Simulation summary

Formula & Method & Remark & Result \\
\hline
Ni₃Al with Sn substituted for 2 of the 5 Al atoms & r²SCAN & - & volume change vs. the unreacted elements -10.8 %; heat of formation -0.305 eV/atom; E(compound) − E(competing phases) 0.017 eV/atom \\
AuAl₂ intermetallic & r²SCAN & - & volume change vs. the unreacted elements 9.94 %; heat of formation -139.8 kJ/mol; E(compound) − E(competing phases) -63 kJ/mol; Young's modulus E 121 GPa; K 119 GPa; shear modulus (μ) 46 GPa \\
Cu₂Al₃ with Ni substituted for 2 of the 8 Cu atoms & r²SCAN & - & volume change vs. the unreacted elements 1.55 %; heat of formation -0.330 eV/atom; E(compound) − E(competing phases) -0.021 eV/atom \\
doubly substituted NiBi₃ (Ni → Au at 4 of 8 Ni sites, Bi → Ga at 12 of 24 Bi sites) & r²SCAN & it fails the test of stability & volume change vs. the unreacted elements -1.81 %; heat of formation -0.00450 eV/atom; E(compound) − E(competing phases) 0.20 eV/atom \\
AgIn with Au substituted for 2 of the 10 Ag atoms & r²SCAN & it fails the test of stability & volume change vs. the unreacted elements -2.89 %; heat of formation -0.0499 eV/atom; E(compound) − E(competing phases) 0.080 eV/atom \\
CoSb₃ with Fe substituted for 4 of the 8 Co atoms & r²SCAN & - & volume change vs. the unreacted elements -10.62 %; heat of formation -0.0461 eV/atom; E(compound) − E(competing phases) 0.0287 eV/atom \\
doubly substituted Au₇In₃ (Au → Pt at 13 of 42 Au sites, In → Bi at 5 of 18 In sites) & r²SCAN & it fails the test of stability & volume change vs. the unreacted elements -7.29 %; heat of formation -0.1853 eV/atom; E(compound) − E(competing phases) 0.0831 eV/atom \\
doubly substituted AuAl (Au → Ag at 1 of 12 Au sites, Al → Zn at 4 of 12 Al sites) & r²SCAN & - & volume change vs. the unreacted elements 3.29 %; heat of formation -0.333 eV/atom; E(compound) − E(competing phases) 0.0038 eV/atom \\
Cu₃Sn with Zn substituted for 2 of the 10 Sn atoms & r²SCAN & - & volume change vs. the unreacted elements -8.09 %; heat of formation -0.01020 eV/atom; E(compound) − E(competing phases) 0.022 eV/atom \\
AgAl intermetallic & r²SCAN & - & volume change vs. the unreacted elements -0.383 %; heat of formation -4.62 kJ/mol; E(compound) − E(competing phases) -4.6 kJ/mol; Young's modulus E 103 GPa; K 102 GPa; shear modulus (μ) 39 GPa \\
doubly substituted Ag₃Sn (Ag → Cu at 4 of 18 Ag sites, Sn → Zn at 1 of 6 Sn sites) & r²SCAN & it fails the test of stability & volume change vs. the unreacted elements -4.94 %; heat of formation 0.0281 eV/atom; E(compound) − E(competing phases) 0.055 eV/atom \\
Ni₃Al₄ with Co substituted for 5 of the 24 Ni atoms & r²SCAN & - & volume change vs. the unreacted elements -5.40 %; heat of formation -0.623 eV/atom; E(compound) − E(competing phases) 0.0053 eV/atom \\
Ag₃Sn with Pd substituted for 9 of the 18 Ag atoms & r²SCAN & - & volume change vs. the unreacted elements -9.05 %; heat of formation -0.311 eV/atom; E(compound) − E(competing phases) 0.050 eV/atom \\
doubly substituted AuSn₂ (Au → Ni at 2 of 8 Au sites, Sn → Pb at 2 of 16 Sn sites) & r²SCAN & - & volume change vs. the unreacted elements 0.359 %; heat of formation -0.142 eV/atom; E(compound) − E(competing phases) 0.032 eV/atom \\
CuSn with Al substituted for 2 of the 10 Sn atoms & r²SCAN & it fails the test of stability & volume change vs. the unreacted elements -2.86 %; heat of formation -0.0444 eV/atom; E(compound) − E(competing phases) 0.059 eV/atom \\
doubly substituted Cu₄Al (Cu → Ni at 3 of 16 Cu sites, Al → In at 1 of 4 Al sites) & r²SCAN & it fails the test of stability & volume change vs. the unreacted elements -2.49 %; heat of formation -0.0987 eV/atom; E(compound) − E(competing phases) 0.11 eV/atom \\
CoGa₃ intermetallic & r²SCAN & - & volume change vs. the unreacted elements -10.4 %; heat of formation -75.2 kJ/mol; E(compound) − E(competing phases) -39.6 kJ/mol \\
Cu₉Ga₄ intermetallic & r²SCAN & - & volume change vs. the unreacted elements -9.95 %; heat of formation -147.5 kJ/mol; E(compound) − E(competing phases) -102.2 kJ/mol; Young's modulus E 185.100 GPa; K 142.6 GPa; shear modulus (μ) 72.1 GPa \\
doubly substituted NiSn (Ni → Co at 3 of 10 Ni sites, Sn → Pb at 5 of 10 Sn sites) & r²SCAN & it fails the test of stability & volume change vs. the unreacted elements -9.96 %; heat of formation 0.000208 eV/atom; E(compound) − E(competing phases) 0.16 eV/atom \\
Ni₃Sn₂ with Ag substituted for 5 of the 12 Ni atoms & r²SCAN & it fails the test of stability & volume change vs. the unreacted elements -9.31 %; heat of formation -0.1005 eV/atom; E(compound) − E(competing phases) 0.094 eV/atom \\
Cu₅Zn₈ with Ni substituted for 2 of the 10 Cu atoms & r²SCAN & - & volume change vs. the unreacted elements -3.75 %; heat of formation -0.143 eV/atom; E(compound) − E(competing phases) 0.0015 eV/atom \\
Cu₃Al intermetallic & r²SCAN & - & volume change vs. the unreacted elements -4.10 %; heat of formation -78.0 kJ/mol; E(compound) − E(competing phases) -6.0 kJ/mol; Young's modulus E 142 GPa; K 152 GPa; shear modulus (μ) 53 GPa \\
Ni13In9 & r²SCAN & - & volume change vs. the unreacted elements -14.6 %; heat of formation -268 kJ/mol; E(compound) − E(competing phases) 119 kJ/mol; Young's modulus E 142 GPa; K 141 GPa; shear modulus (μ) 53 GPa \\
Pd₅Pb₃ intermetallic & r²SCAN & - & volume change vs. the unreacted elements -9.77 %; heat of formation -232.8 kJ/mol; E(compound) − E(competing phases) -4.56 kJ/mol; Young's modulus E 82.4 GPa; K 112 GPa; shear modulus (μ) 30 GPa \\